DFT results

Q: What does HSE06 hybrid DFT give for LiVMoO4Cl (space group P2_1/m, #11)?
A: The highest V on-site moment magnitude within atom-centered spheres is 2.08 μ_B.

Task: estimate the HSE06 hybrid DFT result for SrCoO3 (space group Pna21).
Answer: highest Co on-site moment magnitude within atom-centered spheres 0.96 μ_B
As measured, SrCoO3 (cubic perovskite, Pm-3m) has an ordered moment of 2.5 μB (single crystal, for Co, high-pressure synthesis).

Task: estimate the HSE06 hybrid DFT result for Ag3Cr2O8 (space group Cmce, #64).
Answer: highest Ag on-site moment magnitude within atom-centered spheres 0.27 μ_B and highest O on-site moment magnitude within atom-centered spheres 0.10 μ_B

Task: estimate the HSE06 hybrid DFT result for YPa2S3 (space group I4/mmm, #139).
Answer: highest Pa on-site moment magnitude within atom-centered spheres 0.81 μ_B

Task: estimate the HSE06 hybrid DFT result for Ni2Mn3Sb(PO4)6 (space group P1, #1).
Answer: highest Mn on-site moment magnitude within atom-centered spheres 3.31 μ_B and highest Ni on-site moment magnitude within atom-centered spheres 1.77 μ_B

Task: estimate the HSE06 hybrid DFT result for orthorhombic ilvaite (CaFe3Si2O8(OH)).
Answer: highest Fe on-site moment magnitude within atom-centered spheres 3.79 μ_B and highest O on-site moment magnitude within atom-centered spheres 0.11 μ_B

Task: estimate the HSE06 hybrid DFT result for Cs2InV2F7 (space group I4/mmm, #139).
Answer: highest V on-site moment magnitude within atom-centered spheres 2.27 μ_B

Q: What does HSE06 hybrid DFT give for CeU4O10 (space group I4/mmm, #139)?
A: The highest U on-site moment magnitude within atom-centered spheres is 1.71 μ_B and the highest Ce on-site moment magnitude within atom-centered spheres is 0.56 μ_B.

Task: estimate the HSE06 hybrid DFT result for Li2AgGeF8 (space group Cmmm, #65).
Answer: highest Ag on-site moment magnitude within atom-centered spheres 0.59 μ_B and highest F on-site moment magnitude within atom-centered spheres 0.11 μ_B

Q: What does HSE06 hybrid DFT give for Ba3LaTi4O12 (space group P4/mmm, #123)?
A: The highest Ti on-site moment magnitude within atom-centered spheres is 0.18 μ_B.

Q: What does HSE06 hybrid DFT give for Na3CoPd3O8 (space group C2/m, #12)?
A: The highest Co on-site moment magnitude within atom-centered spheres is 2.61 μ_B, the highest Pd on-site moment magnitude within atom-centered spheres is 0.58 μ_B and the highest O on-site moment magnitude within atom-centered spheres is 0.14 μ_B.

Task: estimate the HSE06 hybrid DFT result for SrBiFeO4 (space group P2_1/m, #11).
Answer: highest Fe on-site moment magnitude within atom-centered spheres 3.73 μ_B and highest O on-site moment magnitude within atom-centered spheres 0.23 μ_B